Within r2SCANh, ilmenite-type CuVO3 in R-3 is found to have a cell volume per atom of 10 Å³/atom.